Calculated properties

compound & symmetry & case & method & theoretical energy gap [eV] \\
\hline
rhombohedral ordered K$_{0.5}$Na$_{0.5}$ScTe$_2$ & R$\bar{3}$m & - & r2SCAN+rVV10 & 1.02 \\
Cu2PdH2 & I4/mmm & on the lattice of Li2PdH2 & PBE & 0.00 \\
tetragonal SeI$_2$ (selenium diiodide) & P4/mmm & - & r2SCAN+rVV10 & 0.00 \\
tetragonal RaBaW$_2$O$_8$ & I$\bar{4}$ & - & HSE06 & 6.41 \\